Within r²SCAN+U ΔSCF estimate, scaled to measurement, RbKSi$_{2}$H$_{6}$ (Pm) is found to have an estimated energy of Eu²⁺'s lowest 4f-5d absorption of 2.90 eV.